| Formula | Space group | Functional | Optical absorption per unit volume of a small spherical particle in water between 400 and 700 nm [μm²/μm³] | Optical absorption per unit volume of a small spherical particle in water between 700 and 1350 nm [μm²/μm³] |
|---|---|---|---|---|
| VFeIrPt | Pmmm | r²SCAN | 7.3 | 2.8 |
| Mg3Rh4Ge | I4/mmm | r²SCAN | 19 | 7.1 |
| Hf2TcRu | Fm-3m | r²SCAN | 8.1 | 8.4 |
| SrIrIn3 | Imma | r²SCAN | 14 | 4.8 |
| Ca2ScNi7P3 | I-4m2 | r²SCAN | 20 | 5.6 |
| Ta5Si3N | P6_3/mcm | r²SCAN | 14 | 4.0 |
| Hf2Fe3Ir | R-3m | r²SCAN | 12 | 3.6 |
| ScMgZrZn | F-43m | r²SCAN | 17 | 5.5 |
| VRhIr2 | Cmcm | r²SCAN | 5.3 | 2.1 |
| Ba2PdPt4In3 | P-4m2 | r²SCAN | 24 | 7.1 |
| Mg4Rh2GeSi | P-6m2 | r²SCAN | 22 | 4.2 |
| Y2Rh5ZnGa2 | P4/mbm | r²SCAN | 19 | 5.3 |
| Ni3Rh | C2/m | r²SCAN | 11 | 2.9 |
| Ca4Mg3 | R-3 | r²SCAN | 46 | 4.6 |
| CaNiAs2 | I4/mmm | r²SCAN | 25 | 4.0 |
| LaZrIr2Zn | I-4m2 | r²SCAN | 12 | 5.6 |